When Zr₄Nb₂Au₃C₃ (zirconium niobium gold carbide) (space group No. 15) is calculated with r2SCAN, the resistivity times mean free path along worst axis is 44.1 ×10⁻¹⁶ Ω m².

When Li₂Mg₂Rh₂InGa (space group No. 115) is calculated with r2SCAN, the resistivity times mean free path along worst axis is 9.87 ×10⁻¹⁶ Ω m².

We ran r2SCAN on Ni₆CuSb (nickel copper antimonide) (space group No. 187) and found that its resistivity times mean free path along worst axis is 24.7 ×10⁻¹⁶ Ω m².

We ran r2SCAN on SrPd2Ge2 (space group I4/mmm) and found that its resistivity times mean free path along worst axis is 12.9 ×10⁻¹⁶ Ω m².

When Pd₈In₂Se (palladium indium selenide) (space group No. 71) is calculated with r2SCAN, the resistivity times mean free path along worst axis is 24.5 ×10⁻¹⁶ Ω m².

We ran r2SCAN on Ti₄AuC₂ (titanium gold carbide) (space group No. 63) and found that its resistivity times mean free path along worst axis is 39.6 ×10⁻¹⁶ Ω m².

We ran r2SCAN on PtBeSi (platinum beryllium silicide) (space group No. 62) and found that its resistivity times mean free path along worst axis is 54.1 ×10⁻¹⁶ Ω m².

When intermetallic Pd₆GaSn (space group No. 123) is calculated with r2SCAN, the resistivity times mean free path along worst axis is 12.8 ×10⁻¹⁶ Ω m².

When Sc3P (space group Cmcm) is calculated with r2SCAN, the resistivity times mean free path along worst axis is 78.0 ×10⁻¹⁶ Ω m².

When intermetallic ZrNbNi₆ (space group No. 187) is calculated with r2SCAN, the resistivity times mean free path along worst axis is 28.6 ×10⁻¹⁶ Ω m².

When intermetallic NiAu₄Zn₅ (space group No. 123) is calculated with r2SCAN, the resistivity times mean free path along worst axis is 11.0 ×10⁻¹⁶ Ω m².

We ran r2SCAN on CaYPtCu (space group Amm2) and found that its resistivity times mean free path along worst axis is 20.9 ×10⁻¹⁶ Ω m².

When Zr₃RhPt₂In₂Al (space group No. 38) is calculated with r2SCAN, the resistivity times mean free path along worst axis is 144 ×10⁻¹⁶ Ω m².

When Gd₂Ru₂Ir₃B₄ (gadolinium ruthenium iridium boride) (space group No. 69) is calculated with r2SCAN, the resistivity times mean free path along worst axis is 20.5 ×10⁻¹⁶ Ω m² and the spin polarisation of current is 10 %.

We ran r2SCAN on intermetallic Zr₂PtIn (space group No. 123) and found that its resistivity times mean free path along worst axis is 14.9 ×10⁻¹⁶ Ω m².

When intermetallic Sr₅Au₆ (space group No. 65) is calculated with r2SCAN, the resistivity times mean free path along worst axis is 38.6 ×10⁻¹⁶ Ω m².